## Eu2Zn11Ga6 [#166]
PBE+U results
total magnetic moment: 0.00 μB per formula unit